Computed values

Calculations on BaZrGe2O7 in C2 with r²SCAN yield a C46 of 18.1 GPa.

With r²SCAN, we obtain for HLiO₃Se in P2₁2₁2₁ (at T = 300 K) a size of cubic forces relative to harmonic forces in per cent for classical thermal motion of 19.

Calculations on Al₄Ga₄Mg₅ in I4/m with r²SCAN yield an energy width ΔE of the hyperbolic window of 0.00 eV and a mean interband ε″ (800–2500 nm) of 59.

With r²SCAN, we obtain for Sc3Co2In in P4/mmm a magnetisation μ0M of 0.14 T and a spin polarization P at the Fermi energy of 36 %.

With r2SCAN with HSE06 band edges, we obtain for antisite Ba on the Sc sublattice (BaSc) in double perovskite Ba₂O₆ScTa (remark: further charges may be stable) a (+/-) charge transition level above the VBM of 1.32 eV and a (+/-) charge transition level below the CBM of 3.34 eV.

Calculations on Cu₄GeMg₂S₆Se₂Si in Cm (P = 10 GPa) with OFR2 yield a conduction-band effective mass of 0.32 mₑ.

Calculations on CuKLu₂S₄ in Cmcm with r²SCAN yield an energy separation ΔE to the next valence band of 0.12 eV.

Calculations on the (101) facet of CrCs₂O₄ in Pnma (terminated by O over O) with r²SCAN yield a displacement of surface oxygen atoms away from the middle of the slab of -0.26 Å.

With r²SCAN, we obtain for CsF₅Hg₂ in Immm an energy above the convex hull of 26 meV per atom, a cohesion energy of 2.71 eV per atom, a crystal density of 7.73 g/cm3 and a formation energy per atom including spin-orbit coupling of -1.941 eV per atom.

With r²SCAN, we obtain for AlCa₂Pd₆ in Fm3̄m an average volume per atom of 18 Å^3/atom.

With r2SCAN+U, we obtain for Ra3Ta2VO9 in P-3m1 a m*_DOS (electrons) of 3.4 mₑ, a conduction band effective density of states Nc at 300 K of 1.6e+20 cm⁻³, a splitting between the lowest CB and the next like-spin CB of 0.04 eV, a hole mass of 3.0 mₑ, a valence-band density-of-states effective mass of 6.2 mₑ and an effective valence band density of states (300 K) of 3.8e+20 cm⁻³.

With r²SCAN, we obtain for ScMg2Ir in Cmcm an electronic density of states at the Fermi level N(EF) of 0.47 per eV per atom.

With HSE, we obtain for GdLa₁₅O₂₄ in C2 a theoretical direct band gap of 5.08 eV.

Calculations on CNVW₃ in Imm2 ((010) plane strained biaxially by -3%) with GGA-PBEsol yield a lowest Γ-point phonon frequency excluding acoustic modes (imaginary reported as negative) of 123.9 cm⁻¹.

Calculations on Al₂CuRu₃ in P4/mmm with vdW-DF3-opt1 yield an average volume per atom of 13 Å^3/atom.

Calculations on C14H12Cl6Si2 in P-1 with HSE06+BSE yield a lowest direct exciton binding energy of 1.916 eV, a lowest bright exciton energy of 4.330 eV and a BSE refractive index at 589 nm of 1.841.